Simulation summary

formula, space group, theory, energy of formation [eV/atom]
double perovskite Sr₂ErRuO₆, -, DFT (PBE), -2.47
monoclinic Eu₃SnI₈, Pm, r2SCAN+rVV10, -1.49
hexagonal RhBe₃, P6₃/mmc, DFT (PBE), -0.44
YPdP, P63/mmc, DFT (r2SCAN), -1.38
YAlSi3, Imma, DFT (PBEsol), -0.31
tetragonal CsInTe₂, I4/mcm, hybrid DFT (HSE06), -0.86
orthorhombic CsRuPt₃P₂, Amm2, DFT (r2SCAN), -0.49
monoclinic KBa₂IO₆, P2₁/c, DFT (PBE), -1.73
orthorhombic Cd₂Zn₂SeTe₃, Pmm2, DFT (PBE), -0.49
trigonal BeAs₂O₆, P3̄1m, DFT (r2SCAN), -1.45
TiTaCu2, P-6m2, DFT (r2SCAN), 0.23
tetragonal BaNiBN, P4/nmm, DFT (PBE), -0.58